Calculated properties

formula & space group & theory & result \\
\hline
La2NiInO6 & P2_1/c & r2SCAN+U & average atomic basin volume of lanthanum from Bader analysis 17.8 Å^3; average atomic basin volume of nickel from Bader analysis 7.7 Å^3; average atomic basin volume of indium from Bader analysis 10.9 Å^3; average atomic basin volume of oxygen from Bader analysis 12.4 Å^3 \\
MnTiNbSe4 & P1 & r2SCAN & average atomic basin volume of manganese from Bader analysis 12.0 Å^3; average atomic basin volume of titanium from Bader analysis 10.4 Å^3; average atomic basin volume of niobium from Bader analysis 14.5 Å^3; average atomic basin volume of selenium from Bader analysis 26.8 Å^3 \\
HfZr8 & I4/mmm & r2SCAN & average atomic basin volume of hafnium from Bader analysis 27.0 Å^3; average atomic basin volume of zirconium from Bader analysis 22.8 Å^3 \\
Li2CuCdCl6 & C2/c & r2SCAN+U & average atomic basin volume of lithium from Bader analysis 3.7 Å^3; average atomic basin volume of copper from Bader analysis 11.4 Å^3; average atomic basin volume of cadmium from Bader analysis 16.0 Å^3; average atomic basin volume of chlorine from Bader analysis 31.1 Å^3 \\
Zr3Si2 & P4/mbm & r2SCAN & average atomic basin volume of zirconium from Bader analysis 16.5 Å^3; average atomic basin volume of silicon from Bader analysis 22.0 Å^3 \\
Zr2Pt9Sn & P4/mmm & r2SCAN & average atomic basin volume of zirconium from Bader analysis 11.4 Å^3; average atomic basin volume of platinum from Bader analysis 17.6 Å^3; average atomic basin volume of tin from Bader analysis 14.0 Å^3 \\
CaMgCo2Ge2 & P-3m1 & r2SCAN & average atomic basin volume of calcium from Bader analysis 14.4 Å^3; average atomic basin volume of magnesium from Bader analysis 5.1 Å^3; average atomic basin volume of cobalt from Bader analysis 17.0 Å^3; average atomic basin volume of germanium from Bader analysis 24.7 Å^3 \\
GaP3O9 (gallium metaphosphate) & Cc & r2SCAN & average atomic basin volume of gallium from Bader analysis 6.6 Å^3; average atomic basin volume of phosphorus from Bader analysis 2.8 Å^3; average atomic basin volume of oxygen from Bader analysis 15.5 Å^3 \\
Zr3GeN & Cmcm & r2SCAN & average atomic basin volume of zirconium from Bader analysis 15.6 Å^3; average atomic basin volume of germanium from Bader analysis 24.8 Å^3; average atomic basin volume of nitrogen from Bader analysis 12.7 Å^3 \\
Ba2P6O17 & P2_1/c & r2SCAN & average atomic basin volume of barium from Bader analysis 26.6 Å^3; average atomic basin volume of phosphorus from Bader analysis 2.9 Å^3; average atomic basin volume of oxygen from Bader analysis 18.1 Å^3 \\
Rb3Li2AgF9 & P-3m1 & r2SCAN & average atomic basin volume of rubidium from Bader analysis 23.2 Å^3; average atomic basin volume of lithium from Bader analysis 3.3 Å^3; average atomic basin volume of silver from Bader analysis 10.8 Å^3; average atomic basin volume of fluorine from Bader analysis 15.1 Å^3 \\
I2Cl & C2 & r2SCAN+rVV10 & average atomic basin volume of iodine from Bader analysis 40.9 Å^3; average atomic basin volume of chlorine from Bader analysis 29.4 Å^3 \\
Sc4CS & Imma & r2SCAN & average atomic basin volume of scandium from Bader analysis 16.6 Å^3; average atomic basin volume of carbon from Bader analysis 24.6 Å^3; average atomic basin volume of sulfur from Bader analysis 25.4 Å^3 \\
Sr4Ga2Bi5 & P2/m & r2SCAN+rVV10 & average atomic basin volume of strontium from Bader analysis 21.5 Å^3; average atomic basin volume of gallium from Bader analysis 28.3 Å^3; average atomic basin volume of bismuth from Bader analysis 43.8 Å^3 \\
Na2Pb3HfS6 & C2/m & r2SCAN & average atomic basin volume of sodium from Bader analysis 9.3 Å^3; average atomic basin volume of lead from Bader analysis 24.7 Å^3; average atomic basin volume of hafnium from Bader analysis 12.7 Å^3; average atomic basin volume of sulfur from Bader analysis 30.2 Å^3 \\
TlAgHgTe2 & C2/m & r2SCAN+rVV10 & average atomic basin volume of thallium from Bader analysis 29.4 Å^3; average atomic basin volume of silver from Bader analysis 23.7 Å^3; average atomic basin volume of mercury from Bader analysis 28.9 Å^3; average atomic basin volume of tellurium from Bader analysis 35.7 Å^3 \\
YNiIrSi2 & I-4m2 & r2SCAN & average atomic basin volume of yttrium from Bader analysis 14.3 Å^3; average atomic basin volume of nickel from Bader analysis 13.2 Å^3; average atomic basin volume of iridium from Bader analysis 23.2 Å^3; average atomic basin volume of silicon from Bader analysis 13.8 Å^3 \\
Ni5Zn4Ga & P4/mmm & r2SCAN & average atomic basin volume of nickel from Bader analysis 12.0 Å^3; average atomic basin volume of zinc from Bader analysis 11.2 Å^3; average atomic basin volume of gallium from Bader analysis 11.5 Å^3 \\
TiV4Mo & F-43m & r2SCAN & average atomic basin volume of titanium from Bader analysis 10.8 Å^3; average atomic basin volume of vanadium from Bader analysis 13.6 Å^3; average atomic basin volume of molybdenum from Bader analysis 20.9 Å^3 \\
Ca2Mg3Pt2In & Cm & r2SCAN & average atomic basin volume of calcium from Bader analysis 15.2 Å^3; average atomic basin volume of magnesium from Bader analysis 11.1 Å^3; average atomic basin volume of platinum from Bader analysis 42.8 Å^3; average atomic basin volume of indium from Bader analysis 31.3 Å^3 \\
Cs3Na2TiP3 & Cmce & r2SCAN+rVV10 & average atomic basin volume of cesium from Bader analysis 38.5 Å^3; average atomic basin volume of sodium from Bader analysis 9.8 Å^3; average atomic basin volume of titanium from Bader analysis 11.5 Å^3; average atomic basin volume of phosphorus from Bader analysis 40.9 Å^3 \\
HfTi2Pd4As4 & Pm & r2SCAN & average atomic basin volume of hafnium from Bader analysis 13.5 Å^3; average atomic basin volume of titanium from Bader analysis 10.7 Å^3; average atomic basin volume of palladium from Bader analysis 17.9 Å^3; average atomic basin volume of arsenic from Bader analysis 20.3 Å^3 \\
La10Ga3Ge3 & P-62m & r2SCAN & average atomic basin volume of lanthanum from Bader analysis 28.5 Å^3; average atomic basin volume of gallium from Bader analysis 35.2 Å^3; average atomic basin volume of germanium from Bader analysis 36.3 Å^3 \\
Rb3ScAs2 & Ibam & r2SCAN+rVV10 & average atomic basin volume of rubidium from Bader analysis 32.5 Å^3; average atomic basin volume of scandium from Bader analysis 13.0 Å^3; average atomic basin volume of arsenic from Bader analysis 52.0 Å^3 \\
W2Mo13 & P-1 & r2SCAN & average atomic basin volume of tungsten from Bader analysis 16.9 Å^3; average atomic basin volume of molybdenum from Bader analysis 15.5 Å^3 \\
CaFe4Al8 & I4/mmm & r2SCAN & average atomic basin volume of calcium from Bader analysis 12.6 Å^3; average atomic basin volume of iron from Bader analysis 20.2 Å^3; average atomic basin volume of aluminum from Bader analysis 12.4 Å^3 \\
Sr2RhIr3Ge4 & P-4m2 & r2SCAN & average atomic basin volume of strontium from Bader analysis 16.9 Å^3; average atomic basin volume of rhodium from Bader analysis 19.5 Å^3; average atomic basin volume of iridium from Bader analysis 23.8 Å^3; average atomic basin volume of germanium from Bader analysis 15.8 Å^3 \\
Pd6Cu5Se & Immm & r2SCAN & average atomic basin volume of palladium from Bader analysis 15.5 Å^3; average atomic basin volume of copper from Bader analysis 11.2 Å^3; average atomic basin volume of selenium from Bader analysis 15.2 Å^3 \\
V2Fe3Si & P6_3/mmc & r2SCAN & average atomic basin volume of vanadium from Bader analysis 10.7 Å^3; average atomic basin volume of iron from Bader analysis 12.4 Å^3; average atomic basin volume of silicon from Bader analysis 14.0 Å^3 \\
VFe4 & P4_2/m & r2SCAN & average atomic basin volume of vanadium from Bader analysis 10.2 Å^3; average atomic basin volume of iron from Bader analysis 12.3 Å^3 \\
MnRu4Al3 & Pmmm & r2SCAN & average atomic basin volume of manganese from Bader analysis 9.8 Å^3; average atomic basin volume of ruthenium from Bader analysis 20.3 Å^3; average atomic basin volume of aluminum from Bader analysis 5.1 Å^3 \\
Ac5Nb2O12 & C2/m & r2SCAN & average atomic basin volume of actinium from Bader analysis 22.5 Å^3; average atomic basin volume of niobium from Bader analysis 9.9 Å^3; average atomic basin volume of oxygen from Bader analysis 15.9 Å^3 \\